[HSE06] hexagonal GaPdZr [P6_3/mmc]: unit cell volume (Z = 2) = 101.9 Å³
[r2SCAN+rVV10] monoclinic Sn5BaS6 [P2_1]: unit cell volume = 612.2 Å³, number of atoms in the cell = 24, volume per atom = 25.51 Å³
[r2SCAN] InBi [P4/nmm]: unit cell volume = 126.5 Å³, number of formula units Z = 2
[r2SCAN+rVV10] orthorhombic TiSeF8 [P2_12_12_1]: unit cell volume = 560.0 Å³, number of atoms in the cell = 40
[SevenNet-0 (machine-learned potential)] tetragonal yttrium tantalate [P-4m2]: unit cell volume = 69.63 Å³, number of atoms in the cell = 6, volume per atom = 11.61 Å³
[SevenNet-0 (machine-learned potential)] MgYLuNi9 [R3m]: unit cell volume (hexagonal axes) = 491.9 Å³, number of formula units Z = 3
[r2SCAN] orthorhombic Ni2Eu2SiC [Immm]: unit cell volume (12 atoms) = 215.9 Å³
[r2SCAN] tetragonal InCuPd2 [P4/mmm]: unit cell volume (4 atoms) = 61.23 Å³
[SCAN] RbKO2 [C2/c]: unit cell volume = 325.8 Å³, number of formula units Z = 4
[BLYP] tetragonal YSc4N5 [I4/mmm]: unit cell volume (20 atoms) = 251.9 Å³, volume per atom = 12.60 Å³
[PBE] hexagonal CrSr3N3 [P6_3/m]: unit cell volume = 277.8 Å³, number of atoms in the cell = 14
[r2SCAN+D3(BJ)] triclinic PCl2Br [P1]: unit cell volume (4 atoms) = 124.6 Å³, volume per atom = 31.16 Å³
[WC] rhombohedral Ga2TeS [R-3m]: unit cell volume (hexagonal axes) = 251.1 Å³, number of atoms in the cell = 12, volume per atom = 20.93 Å³
[HSE06] L10 RhTi: unit cell volume = 29.15 Å³, number of formula units Z = 1
[r2SCAN] tetragonal NbRbFr2Te4 [I-42m]: unit cell volume = 784.8 Å³, number of formula units Z = 2
[HSE06] rhombohedral WLu6O12 [R-3]: unit cell volume (hexagonal axes, Z = 3) = 739.4 Å³
[r2SCAN+rVV10] Fr5HI4 [I4]: unit cell volume (Z = 2) = 1093 Å³, volume per atom = 54.67 Å³
[PBEsol] rhombohedral GaPdCaBa [R3m]: unit cell volume (hexagonal axes, Z = 3) = 380.3 Å³
[vdW-DF3-opt2] hexagonal Cu3Ni2Ag [P6/mmm]: unit cell volume = 77.56 Å³, number of atoms in the cell = 6
[r2SCAN+rVV10] rhombohedral Rh3AsSe7 [R3]: unit cell volume (hexagonal axes) = 637.2 Å³, number of atoms in the cell = 33, volume per atom = 19.31 Å³
[AM05] monoclinic chromium diarsenide [C2/m]: unit cell volume (Z = 4) = 176.0 Å³
[SCAN+rVV10] monoclinic NbTa [P2_1/m]: unit cell volume = 70.37 Å³, number of atoms in the cell = 4
[r2SCAN] W3Ti [Pm-3n]: unit cell volume = 128.8 Å³, number of formula units Z = 2, volume per atom = 16.10 Å³
[r2SCAN] orthorhombic Zr2InScB4 [Cmmm]: unit cell volume (Z = 2) = 236.8 Å³, volume per atom = 14.80 Å³